DFT results

Calculations on the neutral H interstitial ($\mathrm{H_{i}}$) in NaCsSe (P4/nmm) (24-atom host supercell) with PBEsol yield a calculated E$_{LUMO}$ − E$_{HOMO}$ of 0.434 eV.